DFT results

When ScSbO3 [Pnma] is calculated with r2SCAN meta-GGA, the ε_∞ is 5.72, the min. optical phonon freq. (Γ point) is 87 cm^-1, the highest phonon frequency at Γ with the non-analytical term correction is 672 cm^-1 and the average frequency ω_avg of the polar lattice vibrations is 204 cm^-1.
When trigonal ZnNi2O3 [P-3m1] (start: HSE06) is calculated with spin-polarised G₀W₀@HSE06 (with PBE+U's spin-orbit coupling added), the QP band gap E_g (G0W0/HSE06, with SOC) is 4.29 eV, the exchange splitting of the conduction band minimum from G0W0 on top of HSE06 including spin-orbit coupling is 0.00 eV and the offset of the lowest unoccupied d level above the conduction band edge from HSE06-based G₀W₀ including spin-orbit coupling is 1.26 eV.
We ran HSE06 hybrid DFT on rhombohedral TlOBr [R-3m] and found that its computed minimum direct energy gap is 1.26 eV.
When a two-dimensional structure of monoclinic In2SSe2 [Cm] (2-layer-thick film) is calculated with PBE+D3(BJ), the cleavage energy E_cl is 0.33 J/m^2.
When trigonal MnBrCl [P3m1] is calculated with r2SCAN+rVV10, the magnetization M is 0.00 μB per atom.
We ran DFT (PBE) on rhombohedral LiAsF6 (lithium hexafluoroarsenate(V)) [R-3] and found that its softest optical mode frequency at q = 0 (negative if unstable) is 71.16 cm^-1, its mean electronic dielectric constant ε_∞ is 2.001, its directionally averaged long-wavelength refractive index is 1.415 and its birefringence (n_e − n_o) is 0.000.
We ran r2SCAN meta-GGA on hexagonal LiFeAlH6 [P6_322] and found that its cell volume per atom is 7.6 Å³/atom.
When MgZnO2 [P4/mmm] (+3% shear strain between [001] and [100]) is calculated with DFT (PBEsol), the bulk modulus B is 174 GPa.
When orthorhombic Pt5Ga3 [Pbam] is calculated with DFT (PBE), the bulk modulus B is 183 GPa.
When tetragonal TeO2 (tellurium(IV) oxide) [P-42_1m] is calculated with r2SCAN, averaged at 300 K, the avg. m_h* is 1.68 mₑ.
When YInTe2 [R-3m] is calculated with r2SCAN+rVV10, the density is 5.73 g/cm³, the E_hull (compound itself excluded from the hull) is 19 meV per atom, the cohesive energy (E_coh) is 4.14 eV per atom and the D(E_F) is 0.02 per eV per atom.
When a two-dimensional structure of hexagonal BN (boron nitride) [P-6m2] (2-layer-thick film) is calculated with optB86b-vdW, the cleavage energy E_cl is 0.45 J/m^2.